Q: What does r2SCAN+U give for Mg30FeAlO32 (P4/mmm)?
A: The energy above hull is 40 meV/atom and the density is 3.70 g/cm³.

Task: estimate the r2SCAN meta-GGA result for the tetragonal Al4Co2Mn (112) surface (#123).
Answer: surface energy 1.88 J/m²

Task: estimate the r2SCAN+rVV10 result for tetragonal Ag5Br8Ga (#119).
Answer: electrons per atom (filled shells, Ag 4d) 9.9, band centre from the valence band top (filled shells, Ag 4d) -2.71 eV, electrons per atom (filled shells, Ga 4s) 1.0, band centre from the valence band top (filled shells, Ga 4s) -8.43 eV, electrons per atom (filled shells, Ga 4p) 1.6 and electrons per atom (filled shells, Br 4p) 5.4

Task: estimate the r2SCAN meta-GGA result for orthorhombic Al5Ga3La2 (#72).
Answer: resistivity times mean free path along worst axis 19.8 ×10⁻¹⁶ Ω m²